Calculated properties

crystal, theory, result
cubic LaH₂(111) on tetragonal TeO₂(110), r2SCAN+rVV10, minimum interfacial distance 2.31 Å; potential step due to the interface dipole -0.183 eV
Fe2P-type Pd₂Si(0001) on cubic CeO₂(111), r2SCAN+rVV10, minimum interfacial distance 1.70 Å; potential step due to the interface dipole 0.02 eV
cubic TiN(100) on cubic LaAlO₃(110), r2SCAN+rVV10, minimum interfacial distance 2.00 Å; potential step due to the interface dipole -0.156 eV
trigonal SiO₂(101̄0) on trirutile-type Bi₂MgO₆(101), r2SCAN+rVV10, minimum interfacial distance 1.58 Å
orthorhombic CaTi₂O₄(001) on cubic GaN(100), r2SCAN+rVV10, minimum interfacial distance 1.76 Å; potential step due to the interface dipole -3.99 eV
"hexagonal YSi₂(101̄0) on tetragonal Si₃Ge(210) [diamond structure (310)], lattice match 4", r2SCAN+rVV10, minimum interfacial distance 2.36 Å; potential step due to the interface dipole -0.0554 eV
P-31c Ti3O(0001) on Fm-3m MgS(100), r2SCAN+rVV10, minimum interfacial distance 2.63 Å; potential step due to the interface dipole 2.46 eV
cubic Ca(110) on tetragonal InGaSb₂(100) [zincblende (110)], r2SCAN+rVV10, minimum interfacial distance 2.94 Å; potential step due to the interface dipole -1.38 eV
monoclinic Pt₃Si(101̄) on cubic Ge(110), r2SCAN+rVV10, minimum interfacial distance 2.40 Å; potential step due to the interface dipole 0.67 eV
orthorhombic Ba₂In₂O₅(100) on matlockite-type BaHCl(001), r2SCAN+rVV10, minimum interfacial distance 2.56 Å
cubic Cu₃Au(100) on triclinic Nb₂Se₉(001), r2SCAN+rVV10, minimum interfacial distance 2.35 Å; potential step due to the interface dipole -0.652 eV
cubic CaS(100) on orthorhombic SrBi₂Ta₂O₉(100), r2SCAN+rVV10, minimum interfacial distance 2.27 Å
P6/mmm LaZn5(0001) on P3221 SiO2(10-10), r2SCAN+rVV10, minimum interfacial distance 2.06 Å
hexagonal AuSn(0001) on chalcopyrite AgGaTe₂(101), r2SCAN+rVV10, minimum interfacial distance 2.42 Å; potential step due to the interface dipole -0.642 eV
P42/mnm MoO2(100) on C2/m MgV2O6(001), r2SCAN+rVV10, minimum interfacial distance 2.57 Å; potential step due to the interface dipole -0.130 eV
I4/mmm TiAl3(101) on C2/c YNbO4(010), r2SCAN+rVV10, minimum interfacial distance 1.83 Å; potential step due to the interface dipole 0.124 eV